DFT results

Calculations on L12 AuAg$_{3}$ with WC yield a unit cell volume (Z = 1) of 67.49 Å³.
Calculations on Bi$_{2}$O$_{2}$Te (No. 139) with DFT-r2SCAN yield a unit cell volume (Z = 2) of 203.9 Å³ and a volume per atom of 20.39 Å³.
Calculations on Sn2Ti2S7Se (P3m1) with PBE+D3(BJ) yield a unit cell volume (12 atoms) of 242.7 Å³ and a volume per atom of 20.23 Å³.
Calculations on RbKAgAs (P21/m) with DFT-HSE06 yield a unit cell volume (Z = 2) of 257.0 Å³.
Calculations on Ag$_{2}$B (No. 194) with MACE-MPA-0 (machine-learned potential) yield a unit cell volume (Z = 2) of 89.36 Å³.
Calculations on CuGaTe2 (P-4m2) with mBEEF yield a unit cell volume (4 atoms) of 107.9 Å³.
Calculations on Lu (No. 194) with AM05 yield a unit cell volume (2 atoms) of 55.74 Å³.
Calculations on FeSc2S4 (Fd-3m) with DFT-r2SCAN yield a unit cell volume of 1158 Å³ and a number of atoms in the cell of 56.
With DFT-r2SCAN, we obtain for RuMnTiHf (No. 216) a unit cell volume of 244.2 Å³ and a number of formula units Z of 4.
Calculations on ZrAl$_{2}$BaO$_{6}$ (No. 148) with vdW-DF2 yield a unit cell volume (hexagonal axes) of 467.1 Å³ and a number of atoms in the cell of 30.
With DFT-r2SCAN, we obtain for ZnCdAg$_{2}$ (No. 225) a unit cell volume of 275.0 Å³ and a number of formula units Z of 4.
Calculations on Au$_{4}$Ag$_{4}$Ge (No. 139) with DFT-r2SCAN yield a unit cell volume (18 atoms) of 313.4 Å³ and a volume per atom of 17.41 Å³.
With PET-MAD-S 1.6 (machine-learned potential), we obtain for fcc Cu a unit cell volume (4 atoms) of 45.85 Å³ and a volume per atom of 11.46 Å³.
With PET-OMAD-S (machine-learned potential), we obtain for CdAg$_{2}$GeS$_{4}$ (No. 31) a unit cell volume (16 atoms) of 356.1 Å³.
Calculations on MoZrAlS$_{5}$ (No. 166) with r2SCAN+rVV10 yield a unit cell volume (hexagonal axes, 192 atoms) of 3777 Å³.
With PET-MAD-S 1.6 (machine-learned potential), we obtain for V$_{3}$Ti (No. 129) a unit cell volume (8 atoms) of 115.4 Å³.